compound  symmetry  method  result
orthorhombic LiAu3Al5  No. 44  DFT-r2SCAN  net magnetic moment 0.00 μB per formula unit
InAsSe3  C2/m  r2SCAN+rVV10  total magnetic moment per formula unit 0.00 μB